DFT results

We ran r²SCAN on AlZnHf (Imma, orthorhombic) and found that its average formation energy E_f for a vacancy set is 2.07 eV.
We ran r2SCAN with HSE06 band edges on a zirconium substitutional on scandium (ZrSc) in Sc2YN3 (P-3m1, trigonal) (at the chemical potential limit most favorable to the defect) (remark: further charges may be stable; Its formation energy is below zero at every Fermi level, so either the crystal takes up this defect in bulk, or a competing phase that would limit it isn't listed) and found that its formation energy E_f of the defect with charge +1 for a Fermi level at the top of the valence band is -1.46 eV and its formation energy E_f of the defect with charge 0 for a Fermi level at the top of the valence band is -0.54 eV.
We ran PET-MAD-S 1.6+D3(BJ) (machine-learned potential) on GaScYN3 (Imm2, orthorhombic) (at 5 GPa) and found that its average volume per atom is 12 Å^3/atom.
We ran PBEsol on Fe5Hf (F-43m, cubic) (at 7.5 GPa) and found that its average volume per atom is 12 Å^3/atom.
When LiMnVF6 (P42nm) is calculated with r2SCAN+U, the Mn quadrupolar coupling constant C_Q (absolute value) is 20.1 MHz, the highest zero-field quadrupole resonance frequency of the Mn nuclei is 5.95 MHz, the EFG V_zz (V) is -9.17 ×10²¹ V/m², the electric field gradient asymmetry η at the vanadium nucleus is 0.16, the V quadrupolar coupling constant C_Q (absolute value) is 11.5 MHz and the highest zero-field quadrupole resonance frequency of the V nuclei is 2.46 MHz.
As measured, unstrained NbLaO4 (C2/c) has a refractive index of 2.087 (at 589 nm, least principal value). We ran G0W0+BSE on scheelite NbLaO4 (uniaxial strain ∥ [001]: +3%) (remark: doubtful) and found that its lowest direct exciton binding energy is 0.959 eV, its first bright exciton energy E_X is 5.859 eV and its refractive index at 589 nm including excitonic effects is 2.086.
When CoCsS2 (Immm, orthorhombic) (under biaxial strain of -2.25% in the (100) plane, other dimensions fixed) is calculated with r²SCAN, the average distance from each atom to its closest neighbor is 2.518 Å, the minimum first-shell coordination distance d_min of Co is 2.203 Å and the distance from cobalt to the furthest atom in its first coordination sphere is 2.214 Å.
When Ru on Zr's site in monoclinic ZrO2 (P21/c) (in the growth that favours it most) is calculated with r2SCAN with HSE06 band edges (remark: further charges may be stable), the formation energy E_f of the defect with charge -4 for a Fermi level at the top of the valence band is 18.07 eV.